According to r2SCAN and HSE06, CaFeOSe [Cmc21, orthorhombic] has a static dielectric constant of 10.0.
According to r2SCANh, Rh2O3(II)-type indium(III) oxide has a static dielectric constant of 13.1.